DFT results

| Formula | Symmetry | System | Functional | Remark | Result |
|---|---|---|---|---|---|
| Y$_{2}$ZnSe$_{4}$ | Fd$\bar{3}$m, no. 227 | free carriers (electrons) | HSE06 + spin-orbit coupling | - | thermoelectric power at 300 K and a carrier density of 1e+18 cm⁻³ -297 uV/K; thermoelectric power at 300 K and a carrier density of 1e+19 cm⁻³ -125 uV/K; thermoelectric power at 300 K and a carrier density of 1e+20 cm⁻³ -35 uV/K |
| AgZn$_{2}$GaSe$_{4}$ | I$\bar{4}$2m, no. 121 | p-type carriers | r²SCAN + spin-orbit coupling | - | thermoelectric power at 300 K and a carrier density of 1e+18 cm⁻³ 509 uV/K; thermoelectric power at 300 K and a carrier density of 1e+19 cm⁻³ 318 uV/K; thermoelectric power at 300 K and a carrier density of 1e+20 cm⁻³ 155 uV/K; thermoelectric power at 300 K and a carrier density of 1e+21 cm⁻³ 62 uV/K |
| BaThBr$_{6}$ | Pmma, no. 51 | free carriers (electrons) | r²SCAN + spin-orbit coupling | The electrons are so heavy that they may hop rather than move in bands, which the calculation assumes | thermoelectric power at 300 K and a carrier density of 1e+18 cm⁻³ -720 uV/K; thermoelectric power at 300 K and a carrier density of 1e+19 cm⁻³ -522 uV/K; thermoelectric power at 300 K and a carrier density of 1e+20 cm⁻³ -324 uV/K; thermoelectric power at 300 K and a carrier density of 1e+21 cm⁻³ -132 uV/K |
| BaC$_{2}$S$_{2}$O$_{6}$F$_{6}$ | C2/c, no. 15 | p-type carriers | HSE06 + spin-orbit coupling | The holes are so heavy that they may hop rather than move in bands, which the calculation assumes | thermoelectric power at 300 K and a carrier density of 1e+18 cm⁻³ 761 uV/K; thermoelectric power at 300 K and a carrier density of 1e+19 cm⁻³ 563 uV/K; thermoelectric power at 300 K and a carrier density of 1e+20 cm⁻³ 364 uV/K; thermoelectric power at 300 K and a carrier density of 1e+21 cm⁻³ 165 uV/K |
| Mg$_{4}$ZrN$_{4}$ | P$\bar{1}$, no. 2 | free carriers (electrons) | HSE06 + spin-orbit coupling | - | thermoelectric power at 300 K and a carrier density of 1e+18 cm⁻³ -366 uV/K; thermoelectric power at 300 K and a carrier density of 1e+19 cm⁻³ -179 uV/K; thermoelectric power at 300 K and a carrier density of 1e+20 cm⁻³ -53 uV/K |
| BaB$_{2}$Se$_{6}$ | Cmce, no. 64 | p-type carriers | r²SCAN + spin-orbit coupling | - | thermoelectric power at 300 K and a carrier density of 1e+18 cm⁻³ 462 uV/K; thermoelectric power at 300 K and a carrier density of 1e+19 cm⁻³ 269 uV/K; thermoelectric power at 300 K and a carrier density of 1e+20 cm⁻³ 113 uV/K; thermoelectric power at 300 K and a carrier density of 1e+21 cm⁻³ 40 uV/K |
| CaLa2PtO6 | P21/c | holes | r²SCAN + spin-orbit coupling | The holes are so heavy that they may hop rather than move in bands, which the calculation assumes | thermoelectric power at 300 K and a carrier density of 1e+18 cm⁻³ 721 uV/K; thermoelectric power at 300 K and a carrier density of 1e+19 cm⁻³ 522 uV/K; thermoelectric power at 300 K and a carrier density of 1e+20 cm⁻³ 326 uV/K; thermoelectric power at 300 K and a carrier density of 1e+21 cm⁻³ 143 uV/K |
| Ba$_{3}$Sr$_{2}$Si$_{2}$N$_{6}$ | C2/c, no. 15 | free carriers (electrons) | r²SCAN + spin-orbit coupling | - | thermoelectric power at 300 K and a carrier density of 1e+18 cm⁻³ -413 uV/K; thermoelectric power at 300 K and a carrier density of 1e+19 cm⁻³ -222 uV/K; thermoelectric power at 300 K and a carrier density of 1e+20 cm⁻³ -73 uV/K |
| Te$_{2}$SO$_{7}$ | Pmn2$_{1}$, no. 31 | p-type carriers | HSE06 + spin-orbit coupling | - | thermoelectric power at 300 K and a carrier density of 1e+18 cm⁻³ 613 uV/K; thermoelectric power at 300 K and a carrier density of 1e+19 cm⁻³ 415 uV/K; thermoelectric power at 300 K and a carrier density of 1e+20 cm⁻³ 223 uV/K; thermoelectric power at 300 K and a carrier density of 1e+21 cm⁻³ 64 uV/K |
| Sr2BN2F | Pnma | holes | HSE06 + spin-orbit coupling | - | thermoelectric power at 300 K and a carrier density of 1e+18 cm⁻³ 532 uV/K; thermoelectric power at 300 K and a carrier density of 1e+19 cm⁻³ 336 uV/K; thermoelectric power at 300 K and a carrier density of 1e+20 cm⁻³ 155 uV/K; thermoelectric power at 300 K and a carrier density of 1e+21 cm⁻³ 35 uV/K |
| In$_{5}$S$_{5}$Br | Pmn2$_{1}$, no. 31 | free carriers (electrons) | HSE06 + spin-orbit coupling | - | thermoelectric power at 300 K and a carrier density of 1e+18 cm⁻³ -515 uV/K; thermoelectric power at 300 K and a carrier density of 1e+19 cm⁻³ -320 uV/K; thermoelectric power at 300 K and a carrier density of 1e+20 cm⁻³ -142 uV/K; thermoelectric power at 300 K and a carrier density of 1e+21 cm⁻³ -17 uV/K |
| Cs2YbCl4 | I4/mmm | electrons | r²SCAN + spin-orbit coupling | The undoped crystal's own electrons and holes change the coefficient by 10 μV/K or more up to 10¹⁹ per cm³ at 600 K and up to 10²⁰ at 900 K, and the second set's often at heavier doping and lower temperature too. Those values hang on the gap, and on giving electrons and holes the same relaxation time. r2SCAN usually makes a gap too narrow | thermoelectric power at 300 K and a carrier density of 1e+18 cm⁻³ -373 uV/K; thermoelectric power at 300 K and a carrier density of 1e+19 cm⁻³ -194 uV/K; thermoelectric power at 300 K and a carrier density of 1e+20 cm⁻³ -60 uV/K |